{"formula": "chalcopyrite-type CuPN2", "case": "+1.6% biaxial strain parallel to (100)", "xc": "DFT-r2SCAN", "remark": "doubtful", "hole conductivity effective mass (directional harmonic mean) [mₑ]": 2.021}